DFT results

With DFT-HSE06, we obtain for a neutral vacant Sc site (13-fold site) in N1 Sc3 Zn1 [Imma] (30-atom cell) a calculated occupied-unoccupied gap of 0.000 eV.